Computed values

When RuCuZn2 [Fm-3m] is calculated with DFT-PBEsol, the volume of the conventional unit cell is 203.6 Å³ and the number of formula units Z is 4. When barium metavanadate [Pbcn] is calculated with DFT-r2SCAN, the unit-cell volume is 537.5 Å³ and the number of atoms in the cell is 36. We ran DFT-PBEsol on CaIn2O4 [Fd-3m] and found that its unit cell volume (Z = 8) is 795.7 Å³. When Pr2Au3In5 intermetallic [Cmc2_1] is calculated with DFT-r2SCAN, the cell volume (Z = 4) is 943.6 Å³ and the volume per atom is 23.59 Å³.